Computed values

Crystal  Space group  Theory  Result
HfNbGa6  P4/mmm  r²SCAN  DOS at the Fermi level (SOC included) 0.16 per eV per atom
Ti2Ir6B  Fm-3m  r²SCAN  DOS at the Fermi level (SOC included) 0.33 per eV per atom; cohesive energy including spin-orbit coupling 6.72 eV per atom
Fr2VI6  R-3m  r²SCAN+U+rVV10  DOS at the Fermi level (SOC included) 0.90 per eV per atom
Mg5Rh4Au  P4/mmm  r²SCAN  DOS at the Fermi level (SOC included) 0.38 per eV per atom
MnRhPt6  P4/mmm  r²SCAN  DOS at the Fermi level (SOC included) 1.19 per eV per atom; cohesive energy including spin-orbit coupling 5.16 eV per atom
WZnAl2  I4/mmm  r²SCAN  DOS at the Fermi level (SOC included) 0.06 per eV per atom; cohesive energy including spin-orbit coupling 4.20 eV per atom
In2Sn5  R-3m  r²SCAN  DOS at the Fermi level (SOC included) 0.50 per eV per atom
Ir3In2Sn2  C2/m  r²SCAN  DOS at the Fermi level (SOC included) 0.64 per eV per atom